Calculated properties

Crystal	Symmetry	Method	Computed band gap [eV]
K4MgW3O12	P-1, triclinic	r²SCAN	5.39
ZnAl2Si4P2S	R3m, rhombohedral	r²SCAN	0.83
GaAl6NSb6	Cm, monoclinic	HSE06	0.00
K2Zn3AcF12	R-3m, rhombohedral	HSE06	0.00